DFT results

| compound | space group | functional | remark | structural energy difference relative to the Pnma form [meV/atom] |
|---|---|---|---|---|
| TaPtSi | No. 216 | HSE03 | doubtful: it includes the strain energy of another functional's geometry | 441.7 |
| calcium orthosilicate | No. 15 | rigid-ion Morse (force field) | - | 21.24 |